First-principles data

* AuCrSiO₄ (Pnma): PBE+U unit cell volume (Z = 4) 332.6 Å³, volume per atom 11.88 Å³
* Mg2SnSiO6 (R3): DFT-PBEsol volume of the conventional unit cell (hexagonal axes) 300.2 Å³, number of atoms in the cell 30
* La₄Au₂Ag₃ (P3̄m1): DFT (r2SCAN) unit cell volume (9 atoms) 232.5 Å³, volume per atom 25.83 Å³
* monoclinic barium carbonate (P2₁/m): DFT-PBEsol unit cell volume (10 atoms) 153.7 Å³, volume per atom 15.37 Å³
* hafnium(III) nitride (HfN) (P6₃mc): revPBE cell volume V 60.36 Å³, number of atoms in the cell 4
* PrMg₈Zn₄ (I4/mmm): DFT (r2SCAN) cell volume 523.1 Å³, number of formula units Z 2
* HoNdMn₇Co₁₀ (R3m): DFT-PBE cell volume (hexagonal axes) 739.3 Å³, number of formula units Z 3
* DySeF (P4/nmm): DFT (r2SCAN) unit cell volume (6 atoms) 105.5 Å³, volume per atom 17.59 Å³
* MoSe3 (P2): r2SCAN+rVV10 unit cell volume (Z = 6) 631.4 Å³, volume per atom 26.31 Å³
* niobium diphosphide (NbP₂) (C2/m): DFT (r2SCAN) cell volume V (12 atoms) 193.1 Å³, volume per atom 16.09 Å³
* Dy₂Pt₂O₇ (P2₁): DFT (r2SCAN) unit-cell volume (44 atoms) 534.2 Å³
* Sb₂SeTe₂ (R3m): PET-OMat-S+D3(BJ) (machine-learned potential) volume of the unit cell (hexagonal axes, Z = 3) 448.1 Å³
* BeAg₂SnSe₄ (I4̄2m): MS0 cell volume V (Z = 2) 389.6 Å³
* Rb₃La₃S₃Te₂Se (Cm): BEEF-vdW unit cell volume (Z = 2) 854.4 Å³
* Pb₄GaTaO₈ (Cmmm): DFT-PBEsol unit cell volume (Z = 2) 396.9 Å³, volume per atom 14.18 Å³
* YFe₂Al₂C (P4/mmm): PET-OMat-S (machine-learned potential) cell volume (Z = 1) 82.58 Å³, volume per atom 13.76 Å³
* C₇H₅N₃S₂ (P1): r2SCAN+D4 unit cell volume 241.1 Å³, number of formula units Z 1
* Rb₂Sn₄Cl₅Br₅ (Cm): DFT (LDA) unit cell volume (32 atoms) 872.8 Å³
* bismuth arsenide (BiAs) (R3m): MACE-MPA-0 (machine-learned potential) (remark: doubtful: it relaxed to a cell whose proportions differ from the given one's by over 8%) unit cell volume (hexagonal axes) 175.3 Å³, number of atoms in the cell 6
* NiCu (Cm): DFT (r2SCAN) unit cell volume (12 atoms) 131.2 Å³, volume per atom 10.93 Å³
* Zr₅N₂ (C2/c): DFT (r2SCAN) volume of the conventional unit cell 485.5 Å³, number of atoms in the cell 28
* modderite (cobalt monoarsenide): SevenNet-l3i5 (machine-learned potential) cell volume (Z = 4) 107.5 Å³
* As₄O₇ (P1̄): DFT (LDA) volume of the conventional unit cell (22 atoms) 263.5 Å³, volume per atom 11.98 Å³
* magnesium monoxide (MgO) (F4̄3m): DFT-PBE unit cell volume 97.81 Å³, number of atoms in the cell 8
* HeBa3In2O6 (I4/mmm): r2SCAN+rVV10 unit cell volume (24 atoms) 383.3 Å³
* LiZrIrNi (F-43m): hybrid DFT (HSE06) unit cell volume (Z = 4) 234.0 Å³, volume per atom 14.62 Å³
* CuZn2WAs4 (I-42m): hybrid DFT (HSE06) unit-cell volume (Z = 2) 361.9 Å³, volume per atom 22.62 Å³
* Sc₆Ag₄AlIn (I4/mmm): PET-OMat-S (machine-learned potential) unit cell volume (24 atoms) 495.3 Å³
* carbon (C) (Ia3̄): DFT (r2SCAN) cell volume V 89.47 Å³, number of atoms in the cell 16
* Co20TaSe42 (P-3): r2SCAN+rVV10 unit cell volume 1130 Å³, number of atoms in the cell 63
* La₅Lu₃O₁₂ (Pm): DFT (r2SCAN) volume of the conventional unit cell (Z = 1) 289.8 Å³
* La₆InGa₂ (P6̄2m): DFT-PBEsol volume of the conventional unit cell (9 atoms) 267.8 Å³, volume per atom 29.76 Å³